First-principles data

Formula & Symmetry & Theory & Resistivity–mean free path product along the worst axis [×10⁻¹⁶ Ω m²] & Spin polarization P of the electric current [%] \\
\hline
rhombohedral V2LiO4 & R-3m & r2SCAN+U & 294 & 100 \\